| compound | symmetry | theory | αa (300 K) [×10⁻⁶ K⁻¹] | thermal expansion coefficient along the b axis at 300 K [×10⁻⁶ K⁻¹] | coefficient of thermal expansion (CTE) in the c direction at 300 K [×10⁻⁶ K⁻¹] |
|---|---|---|---|---|---|
| Bi2(SeO3)2(SeO4) | C2/c, no. 15 | DFT (r2SCAN) | 14.0 | 10.1 | 12.7 |
| Sr10(PO4)6S | P-3, no. 147 | DFT (r2SCAN) | 11.7 | 11.7 | 11.4 |